Simulation summary

Formula & Symmetry & Theory & Result \\
\hline
ZnSnO2 & I4mm & LDA & conventional cell volume 121.6 Å³; number of atoms in the cell 8 \\
SnGe3C2 & Cm & LDA & unit cell volume 188.3 Å³; number of formula units Z 2 \\
Ni$_2$PdWGe$_2$ & P4mm, No. 99 & HSE06 & cell volume 80.76 Å³; number of formula units Z 1 \\
VTa$_2$HfC$_3$ & R3m, No. 160 & r2SCAN & volume of the conventional unit cell (hexagonal axes) 254.8 Å³; number of atoms in the cell 21 \\